germanium(IV) sulfide-II was studied in r2SCAN+rVV10, where its cell volume V equals 279.6 Å³ and its number of formula units Z equals 4.

Li2ZnGa (F-43m) was studied in PBEsol, where its unit cell volume equals 224.0 Å³, its number of atoms in the cell equals 16 and its volume per atom equals 14.00 Å³.